Simulation summary

monoclinic Al2Se3 in Cc, #9, Al_Se, crystallographic site 4a located at 0.15, 0.25, 0.89; r2SCAN+rVV10 with HSE06 band edges (remark: further charges may be stable); emission linewidth at 300 K for hole capture by the -1 charge state 0.37 eV
2H-AlN, Ag_Al; HSE06; free-to-bound emission linewidth at 300 K (electron capture in charge state -1) 0.53 eV
CuPt-ordered Ga2AsP in R3m, #160, Cr_Ga, crystallographic site 3a located at 0, 0, 0; r2SCAN with HSE06 band edges; emission linewidth at 300 K for hole capture by the -1 charge state 0.20 eV
orthorhombic BaSi2O5, C_O, multiplicity 4, Wyckoff letter c, fractional position 0.34, 0.25, 0.04; r2SCAN with HSE06 band edges (remark: further charges may be stable); emission linewidth at 300 K for hole capture by the -1 charge state 0.76 eV
triclinic CaBi6V4O20 in P-1, #2, N_O, site multiplicity 2, Wyckoff letter i, coordinates 0.06, 0.81, 0.42; r2SCAN with HSE06 band edges; free-to-bound emission linewidth at 300 K (electron capture in charge state 0) 0.66 eV
benitoite-type BaSi4O9, Fe_Si, 2c position, (x, y, z) = (1/3, 2/3, 0); HSE06; emission linewidth at 300 K for hole capture by the -2 charge state 0.82 eV
sillimanite (Al2SiO5), B_Si; r2SCAN with HSE06 band edges (remark: further charges may be stable); free-to-bound emission linewidth at 300 K (electron capture in charge state 0) 0.73 eV
cubic Ge(SeO3)2 in Pa-3, #205, O_i; r2SCAN with HSE06 band edges; emission linewidth at 300 K for hole capture by the -2 charge state 0.65 eV
cubic In3AlSb4 in P-43m, #215, Sb_Al; r2SCAN+rVV10 with HSE06 band edges; free-to-bound emission linewidth at 300 K (electron capture in charge state +2) 0.18 eV
tetragonal Hf3ZrO8 in I-42m, #121, V_O, site multiplicity 8, Wyckoff letter i, coordinates 0.25, 0.25, 0.35; r2SCAN with HSE06 band edges (remark: further charges may be stable); emission linewidth at 300 K for hole capture by the 0 charge state 0.66 eV
PbFCl-type SrClF, O_F; r2SCAN with HSE06 band edges; free-to-bound emission linewidth at 300 K (electron capture in charge state 0) 0.67 eV
black ZnP2, Se_P, 4e site (0.38, 0.57, 0.72); HSE06; emission linewidth at 300 K for hole capture by the 0 charge state 0.32 eV